First-principles data

r2SCAN gives copper tin phosphide (Cu5SnP) (P4/mmm) a density of electronic states at εF of 0.25 per eV per atom.